With DFT-r2SCAN, we obtain for TiSnO4 in Cmm2, No. 35 (window: 120 400) a Raman shift of the strongest line from 120 to 400 cm⁻¹ of 139 cm⁻¹, a Raman efficiency of the most intense line between 120 and 400 cm⁻¹ of 1636.3 10⁻⁹ per cm and steradian, a combined scattering efficiency of all Raman peaks from 120 to 400 cm⁻¹ (longitudinal optical phonons omitted) of 2714.5 10⁻⁹ per cm and steradian, an integrated intensity of the dominant Raman line in the 120 to 400 cm⁻¹ window normalised to the sum over all lines above 50 cm⁻¹ (LO lines excluded) of 53 % and a frequency of the highest optical mode at q = 0 neglecting LO–TO splitting of 792 cm⁻¹.